DFT results

Formula & Symmetry & Case & Theory & Result \\
\hline
defect stannite HgIn$_{2}$Te$_{4}$(001) slab & - & - & r²SCAN+rVV10 & surface ionization energy 5.07 eV \\
Cs$_{2}$NaMnH$_{6}$(11$\bar{2}$0) slab & No. 164 & 9.3 Å thin film & MS0 & surface ionization energy 2.32 eV \\
GaSe & - & two-dimensional structure & DFT (PBEsol) & ionization energy 5.87 eV \\
SrGeOSe2 & P212121 & (100) surface, 4.6 Å film & DFT (PBEsol) & surface ionization energy 5.56 eV \\
Ag$_{3}$Au$_{3}$Ge$_{10}$P$_{12}$(11$\bar{2}$0) slab & No. 160 & - & r²SCAN+rVV10 & surface ionization energy 5.02 eV \\
ZnCN2 & R-3m & (10-10) surface, 9.3 Å film & DFT (PBEsol) & surface ionization energy 5.02 eV \\
Sr$_{5}$Bi$_{2}$O$_{2}$(102) slab & No. 123 & half a plane of Sr termination above Sr and Sr, from the bulk band edges & r²SCAN+rVV10 & surface ionization energy 2.18 eV \\
Tl$_{2}$HfSe$_{3}$(010) slab & No. 11 & 7.9 Å thin film & DFT (r2SCAN) & surface ionization energy 5.63 eV \\
Ba$_{6}$SrZr(BO$_{3}$)$_{6}$(11$\bar{2}$0) slab & No. 148 & half a plane of Ba$_{2}$O$_{2}$ termination above Ba, from the bulk band edges & DFT (r2SCAN) & surface ionization energy 3.89 eV \\
C$_{12}$H$_{6}$KN$_{4}$O$_{2}$S(010) slab & No. 11 & O termination above KC$_{12}$N$_{4}$H$_{6}$S, from the bulk band edges & hybrid DFT (HSE06) & surface ionization energy 5.18 eV \\
Cu$_{2}$HgSiTe$_{3}$Se(110) slab & No. 8 & half a plane of Hg termination above Te, Cu and Te, from the bulk band edges & hybrid DFT (HSE06) & surface ionization energy 5.03 eV \\
Mg$_{2}$SnSiN$_{4}$(010) slab & No. 7 & - & r²SCAN+rVV10 & surface ionization energy 4.61 eV \\